Simulation summary

DFT (r2SCAN) run on Li4TiO4 (Cmcm) finished: gap slope with pressure = 7.5 meV/GPa, calculated gap slope with log volume = -0.64 eV, calculated least direct gap slope with log volume = -0.79 eV, hydrostatic bulk modulus = 85.8 GPa
DFT (r2SCAN) run on LaLiSTe (R-3m), +1.5% biaxial strain in the (10-10) plane, other dimensions held finished: lowest optical phonon at the zone centre (negative if imaginary) = 52.72 cm⁻¹
DD-r2SCANH with spin-orbit coupling run on MgSb4O8 (P-1, triclinic) finished: calculated band gap = 3.1 eV
r2SCAN+rVV10 run on BiSc4Te3 (Cmmm, orthorhombic) finished: calculated band gap with spin-orbit coupling = 0.00 eV
r2SCAN+rVV10 run on SnGeSe4 (P-42c, tetragonal) (remark: without LO-TO splitting) finished: top optical phonon = 307 cm-1
DFT (r2SCAN) run on LaHfNbN3 (P21/m) finished: shear modulus = 119 GPa, Young's modulus = 303 GPa, Poisson ratio = 0.27, density = 9.44 g/cm³, hydrostatic bulk modulus = 221 GPa, universal anisotropy index = 0.29
r2SCAN with HSE06 band edges run on hexagonal perovskite Ba3MgSb2O9, substitutional Li on the Mg site (remark: further charges may be stable) finished: zero phonon line (electron capture at charge 0) = 4.03 eV, relaxation energy (electron capture at charge 0) = 1.15 eV, mean phonon energy (electron capture at charge 0) = 50 meV, lower bound on the Huang Rhys factor (electron capture at charge 0) = 23.0, classical barrier to nonradiative capture (electron capture at charge 0) = 1.80 eV, emission peak if radiative (electron capture at charge 0) = 2.88 eV
hybrid DFT (HSE06) run on MnNi3Ga2 (P-3m1, trigonal) (remark: doubtful) finished: volume = 12 Å³/atom
hybrid DFT (HSE06) run on Er2OBr3 (C2/m, monoclinic) (remark: 4f levels left out) finished: calculated least direct gap = 1.68 eV
DFT (r2SCAN) run on CoFe3IrS13 (P21, monoclinic) finished: energy of formation = -0.4 eV/atom
DFT (r2SCAN) run on Ca2Co7P4 (Pmn21, orthorhombic) finished: electrons per atom (filled shells, Co 3d) = 8.0, band centre from the Fermi level (filled shells, Co 3d) = -2.04 eV, electrons per atom (filled shells, P 3p) = 4.0, band centre from the Fermi level (filled shells, P 3p) = -4.89 eV
HSE06 with spin–orbit coupling run on CuScHfSe4 (Imma, orthorhombic) finished: undoped Seebeck coefficient with scattering by density of states (300 K) = -514 μV/K, undoped Seebeck coefficient with scattering by density of states (600 K) = -301 μV/K, undoped Seebeck coefficient with scattering by density of states (900 K) = -213 μV/K
hybrid DFT (HSE06) run on carbon (Fd-3m, cubic), Al-vacancy complex (remark: Al_C–v_C(-3) may not be converged; shallow levels aren't counted) finished: lowest stable charge = -3 e
DFT (r2SCAN) run on SrGeOS2 (P212121, orthorhombic) finished: energy above hull = 0.0 meV/atom, cohesive energy = 4.61 eV/atom, density = 3.44 g/cm³; vs measured: SrGeOS2 (orthorhombic): density = 3.51 g/cm³ (calculated from X-ray cell)
DFT (r2SCAN) run on Y2PtSi2 (P4/mbm, tetragonal) finished: volume = 19 Å³/atom
hybrid DFT (HSE06) run on FrAmBr6 (R-3m) finished: calculated least direct gap = 0.82 eV